compound	symmetry	theory	density of states at the Fermi level [per eV per atom]
Rh2CuZn6	C2/m, #12	r2SCAN meta-GGA	0.32
CeCdTl	P63/mmc	r2SCAN meta-GGA	0.53
Ca3Pt2Bi3	Cmcm, #63	r2SCAN+rVV10	0.31
Mg3Cu2	P-3m1	r2SCAN meta-GGA	0.46
Zr2RhGa	P21/m, #11	r2SCAN meta-GGA	0.83
NdPt2Ge2	P4/nmm, #129	r2SCAN meta-GGA	0.49
Sc4OsCd3	P4/mmm, #123	r2SCAN meta-GGA	0.69
LaMgGe2	Pnma, #62	r2SCAN meta-GGA	0.34
La2CoInBi	P4/mmm, #123	r2SCAN+rVV10	0.46
Sr2SnGe2	P4/mbm, #127	r2SCAN meta-GGA	0.43
Nb2MoCo	P4/mmm, #123	r2SCAN meta-GGA	0.58
In3Ga2	C2/c, #15	r2SCAN meta-GGA	0.39
Hf2Mn5B4	Fmmm, #69	r2SCAN meta-GGA	0.46
CoTi4S8	C2/m, #12	r2SCAN meta-GGA	0.30
KPt6AgB2	P6/mmm, #191	r2SCAN meta-GGA	0.32
In3Sn2Bi	P21/m, #11	r2SCAN meta-GGA	0.45
Rh3Sb2As2	P21/c, #14	r2SCAN meta-GGA	0.54
YCuGa	Pnma, #62	r2SCAN meta-GGA	0.51
Mg2Rh2AgZn5	P4/mbm, #127	r2SCAN meta-GGA	0.31
TiNi6Ge	P4/mmm	r2SCAN meta-GGA	0.33
La4RhGe	C2/c, #15	r2SCAN meta-GGA	0.73
V4Ru4Rh5	I4/m, #87	r2SCAN meta-GGA	0.81
Ni4BP	P4/mmm, #123	r2SCAN meta-GGA	0.49
Y5Zn2In	I4/mcm, #140	r2SCAN meta-GGA	0.91